DFT results

P in place of Si at the interface of C49-TiSi2(131) on Si(111), 0.65×10¹⁴ per cm² by r²SCAN (remark: an idealized interface; this method failed its lab check) → shift of the electron barrier (doped less clean) -0.07 eV